DFT results

YZn11Ge (space group C2/m) was studied in r²SCAN, where its reflectance at 450 nm equals 71 %, its reflectance at 550 nm equals 71 %, its reflectance at 633 nm equals 70 % and its reflectance at 650 nm equals 69 %.
Y2NbRu5B2 (space group P4/mbm) was studied in r²SCAN, where its reflectance at 450 nm equals 55 %, its reflectance at 550 nm equals 52 %, its reflectance at 633 nm equals 48 % and its reflectance at 650 nm equals 47 %.
Cu3SeS (space group Ama2) was studied in r²SCAN, where its reflectance at 450 nm equals 18 %, its reflectance at 550 nm equals 16 %, its reflectance at 633 nm equals 9 % and its reflectance at 650 nm equals 8 %.
Zn12Al17 (space group I-43m) was studied in r²SCAN, where its reflectance at 450 nm equals 90 %, its reflectance at 550 nm equals 90 %, its reflectance at 633 nm equals 89 % and its reflectance at 650 nm equals 89 %.
Within r²SCAN, HfNiCu (space group I4mm) is found to have a reflectance at 450 nm of 45 %, a reflectance at 550 nm of 48 %, a reflectance at 633 nm of 44 % and a reflectance at 650 nm of 43 %.
YCr2Si2 (space group I4/mmm) was studied in r²SCAN, where its reflectance at 450 nm equals 41 %, its reflectance at 550 nm equals 50 %, its reflectance at 633 nm equals 54 % and its reflectance at 650 nm equals 53 %.
Ba2Tb2Co4O11 (space group P2) was studied in r2SCAN+U, where its reflectance at 450 nm equals 24 %, its reflectance at 550 nm equals 21 %, its reflectance at 633 nm equals 23 % and its reflectance at 650 nm equals 23 %.
Y2ScAlC (space group P4/mmm) was studied in r²SCAN, where its reflectance at 450 nm equals 54 %, its reflectance at 550 nm equals 48 %, its reflectance at 633 nm equals 47 % and its reflectance at 650 nm equals 46 %.
Fe2RhGa (space group F-43m) was studied in r²SCAN, where its reflectance at 450 nm equals 47 %, its reflectance at 550 nm equals 55 %, its reflectance at 633 nm equals 63 % and its reflectance at 650 nm equals 63 %.
CuSe2 (space group P6_3/mmc) was studied in r²SCAN, where its reflectance at 450 nm equals 26 %, its reflectance at 550 nm equals 54 %, its reflectance at 633 nm equals 53 % and its reflectance at 650 nm equals 52 %.
Sr2Cu2Sn (space group Immm) was studied in r²SCAN, where its reflectance at 450 nm equals 46 %, its reflectance at 550 nm equals 59 %, its reflectance at 633 nm equals 61 % and its reflectance at 650 nm equals 61 %.
Within r²SCAN, antiperovskite Ni3InN is found to have a reflectance at 450 nm of 39 %, a reflectance at 550 nm of 38 %, a reflectance at 633 nm of 34 % and a reflectance at 650 nm of 35 %.
Pt6CuSn (space group Fm-3m) was studied in r²SCAN, where its reflectance at 450 nm equals 61 %, its reflectance at 550 nm equals 65 %, its reflectance at 633 nm equals 65 % and its reflectance at 650 nm equals 64 %.
YMg9Au3 (space group C2/m) was studied in r²SCAN, where its reflectance at 450 nm equals 67 %, its reflectance at 550 nm equals 67 %, its reflectance at 633 nm equals 66 % and its reflectance at 650 nm equals 66 %.
Within r²SCAN, Ca6Tl5Sn (space group Cmmm) is found to have a reflectance at 450 nm of 45 %, a reflectance at 550 nm of 63 %, a reflectance at 633 nm of 75 % and a reflectance at 650 nm of 77 %.
Within r²SCAN, Pd6Cu5In (space group Cmmm) is found to have a reflectance at 450 nm of 55 %, a reflectance at 550 nm of 61 %, a reflectance at 633 nm of 65 % and a reflectance at 650 nm of 65 %.
Pt4Au2Si7 (space group C2/m) was studied in r²SCAN, where its reflectance at 450 nm equals 49 %, its reflectance at 550 nm equals 49 %, its reflectance at 633 nm equals 53 % and its reflectance at 650 nm equals 53 %.
Within r²SCAN, Ti3AsN (space group Cmcm) is found to have a reflectance at 450 nm of 48 %, a reflectance at 550 nm of 54 %, a reflectance at 633 nm of 56 % and a reflectance at 650 nm of 56 %.
Within r²SCAN, Y2ScAl6 (space group P6/mmm) is found to have a reflectance at 450 nm of 53 %, a reflectance at 550 nm of 49 %, a reflectance at 633 nm of 52 % and a reflectance at 650 nm of 53 %.
ErNiGe3 (space group Cmmm) was studied in r²SCAN, where its reflectance at 450 nm equals 51 %, its reflectance at 550 nm equals 54 %, its reflectance at 633 nm equals 57 % and its reflectance at 650 nm equals 57 %.
Within r²SCAN, Sc3Zr8 (space group C2/m) is found to have a reflectance at 450 nm of 51 %, a reflectance at 550 nm of 53 %, a reflectance at 633 nm of 59 % and a reflectance at 650 nm of 60 %.
YNi2Ge (space group R-3m) was studied in r²SCAN, where its reflectance at 450 nm equals 44 %, its reflectance at 550 nm equals 54 %, its reflectance at 633 nm equals 61 % and its reflectance at 650 nm equals 61 %.
GdRh2In (space group P4/mmm) was studied in r²SCAN, where its reflectance at 450 nm equals 45 %, its reflectance at 550 nm equals 55 %, its reflectance at 633 nm equals 57 % and its reflectance at 650 nm equals 57 %.
SrLa2Se3 (space group P-3m1) was studied in r2SCAN+rVV10, where its reflectance at 450 nm equals 13 %, its reflectance at 550 nm equals 17 %, its reflectance at 633 nm equals 15 % and its reflectance at 650 nm equals 17 %.
Within r²SCAN, SrCaAgSi3 (space group Fmmm) is found to have a reflectance at 450 nm of 46 %, a reflectance at 550 nm of 39 %, a reflectance at 633 nm of 38 % and a reflectance at 650 nm of 38 %.
ZrAu6Al2 (space group P-3m1) was studied in r²SCAN, where its reflectance at 450 nm equals 51 %, its reflectance at 550 nm equals 52 %, its reflectance at 633 nm equals 54 % and its reflectance at 650 nm equals 56 %.
Within r²SCAN, BaAgInSn2 (space group I4mm) is found to have a reflectance at 450 nm of 53 %, a reflectance at 550 nm of 54 %, a reflectance at 633 nm of 55 % and a reflectance at 650 nm of 56 %.
Sc5Ni4Ge6 (space group Immm) was studied in r²SCAN, where its reflectance at 450 nm equals 48 %, its reflectance at 550 nm equals 50 %, its reflectance at 633 nm equals 51 % and its reflectance at 650 nm equals 50 %.
ScSi (space group Cmcm) was studied in r²SCAN, where its reflectance at 450 nm equals 45 %, its reflectance at 550 nm equals 44 %, its reflectance at 633 nm equals 42 % and its reflectance at 650 nm equals 42 %.
Rh5Cu5B2 (space group F-43m) was studied in r²SCAN, where its reflectance at 450 nm equals 57 %, its reflectance at 550 nm equals 60 %, its reflectance at 633 nm equals 61 % and its reflectance at 650 nm equals 62 %.
BaZn9Al4 (space group I4/mcm) was studied in r²SCAN, where its reflectance at 450 nm equals 73 %, its reflectance at 550 nm equals 69 %, its reflectance at 633 nm equals 70 % and its reflectance at 650 nm equals 71 %.
BaRhAuP (space group P4/nmm) was studied in r²SCAN, where its reflectance at 450 nm equals 35 %, its reflectance at 550 nm equals 44 %, its reflectance at 633 nm equals 43 % and its reflectance at 650 nm equals 45 %.